Formula & Space group & Functional & Bulk modulus [GPa] & experimental value \\
\hline
CaLaFeVO₆ & #7 & DFT (r2SCAN) & 175 & - \\
hexagonal Laves phase TaCr₂ & - & DFT (r2SCAN) & 260 & - \\
Y₃Co₃Al & #63 & DFT (r2SCAN) & 81 & - \\
CsNO3 & R3m & r²SCAN+rVV10 & 20 & CsNO3 (P31): bulk modulus = 19.2 GPa \\
DyCoSn & Pnma & DFT (r2SCAN) & 78 & - \\
RhIr₂Al₄ & #166 & DFT (r2SCAN) & 192 & - \\
Cs₃Ho₂Br₉ & #167 & r²SCAN+rVV10 & 16 & - \\
CmCo₃B₂ & #191 & DFT (r2SCAN) & 204 & - \\